Task: estimate the r2SCAN+U result for Sr3CaMn2O8 in P4mm.
Answer: formation energy per atom -2.74 eV/atom

Task: estimate the AM05 result for Mg2ZnO3 in P-3m1 (remark: doubtful: it includes the strain energy of another functional's geometry).
Answer: formation energy per atom -2.18 eV/atom